{"formula": "Cu2MnGe", "sg": "I4/mmm", "xc": "DFT-r2SCAN", "theoretical E_g [eV]": 0.00}
{"formula": "PdTl2F6", "sg": "Fm-3m", "case": "-0.75% uniaxial strain along [110]", "xc": "HSE03", "theoretical E_g [eV]": 2.71}